DFT results

Within DFT (r2SCAN), BaLa3Ru in Pmmm is found to have a width of the photon-energy range with hyperbolic dispersion of 0.00 eV and an interband ε_2 averaged over 800–2500 nm of 32.
C12H10ClIN2 in P-1 was studied in r²SCAN+rVV10, where its C44 equals 8.4 GPa, its C55 equals 5.5 GPa, its C66 equals 2.4 GPa, its C14 equals -1.8 GPa, its C15 equals -0.2 GPa and its C16 equals -0.6 GPa.
Within DFT (r2SCAN), TiW in P21/m is found to have a density of states at the Fermi energy of 0.95 per eV per atom.
orthorhombic FeB in Cmcm (at 600 K) was studied in DFT (r2SCAN), where its heat-carrier mean free path (median) equals 49 nm, its median group velocity v_g of the heat carriers equals 4.3 km s⁻¹ and its median heat-carrier lifetime equals 11 ps.